Simulation summary

[r2SCAN meta-GGA] Ni15Cu4Ga in P4/mmm: cell volume (20 atoms) = 215.4 Å³, volume per atom = 10.77 Å³
[r2SCAN meta-GGA] TlPdPuS3 in Cmcm: cell volume (24 atoms) = 561.6 Å³
[r2SCAN+rVV10] PbCdI4 in P21/c: cell volume (24 atoms) = 1002 Å³
[r2SCAN+rVV10] Na2Sr3P4 in P21/c: cell volume (36 atoms) = 883.4 Å³, volume per atom = 24.54 Å³
[r2SCAN meta-GGA] CsRbZrF6 in R3: cell volume (hexagonal axes) = 639.1 Å³, number of atoms in the cell = 27
[r2SCAN meta-GGA] Ti6CoCu in I4/mmm: cell volume (16 atoms) = 243.9 Å³, volume per atom = 15.24 Å³
[r2SCAN+U] CuV2O6 in P-1: cell volume (9 atoms) = 109.5 Å³
[r2SCAN meta-GGA] ordered BaMg0.5Hg0.5O2 in P2/m: cell volume (8 atoms) = 188.4 Å³, volume per atom = 23.56 Å³
[r2SCAN+rVV10] copper(II) nitrate (Cu(NO3)2) in Cmce: cell volume = 566.3 Å³, number of atoms in the cell = 36, volume per atom = 15.73 Å³
[r2SCAN+rVV10] CaGe3Te4 in R3m: cell volume (hexagonal axes) = 703.0 Å³, number of atoms in the cell = 24, volume per atom = 29.29 Å³
[PET-MAD-S 1.6+D3(BJ) (machine-learned potential)] Ta2O5 in Cmmm: cell volume = 192.1 Å³, number of atoms in the cell = 14
[DFT (PBEsol)] Hf4CoAg in P4/mmm: cell volume (Z = 1) = 110.8 Å³, volume per atom = 18.47 Å³
[PET-OMat-S (machine-learned potential)] zinc tungstate (ZnWO4) in P2_1/c: cell volume = 140.7 Å³, number of atoms in the cell = 12
[r2SCAN meta-GGA] GeAs in C2/m: cell volume = 620.2 Å³, number of atoms in the cell = 24, volume per atom = 25.84 Å³
[r2SCAN meta-GGA] lead scandium niobate (Pb2ScNbO6) in Amm2: cell volume (Z = 2) = 279.3 Å³
[rev-vdW-DF2] Al2NP in P-3m1: cell volume (4 atoms) = 47.35 Å³, volume per atom = 11.84 Å³
[LAK] Zr2NbCN2 in Imm2: cell volume = 146.6 Å³, number of formula units Z = 2, volume per atom = 12.22 Å³
[DFT-LDA] tantalum diantimonide (TaSb2) in I4/mcm: cell volume (12 atoms) = 255.0 Å³, volume per atom = 21.25 Å³
[r2SCAN+rVV10] Cu2SnBr6 in P2_1/c: cell volume = 488.9 Å³, number of formula units Z = 2, volume per atom = 27.16 Å³
[OFR2] ordered Mg0.25Hg0.25Zn0.5Se0.5S0.5 in Cm: cell volume (16 atoms) = 368.3 Å³, volume per atom = 23.02 Å³
[r2SCAN+rVV10] Sc3US4 in R-3m: cell volume (hexagonal axes, Z = 3) = 442.3 Å³
[r2SCAN+D3(BJ)-ATM] Ba3LaO4 in C2/m: cell volume (Z = 2) = 316.1 Å³
[PET-MAD-S 1.6+D3(BJ) (machine-learned potential)] ScAsS2 in P1: cell volume = 186.1 Å³, number of formula units Z = 2
[r2SCAN meta-GGA] CaAu9Bi2 in R-3m: cell volume (hexagonal axes) = 761.4 Å³, number of atoms in the cell = 36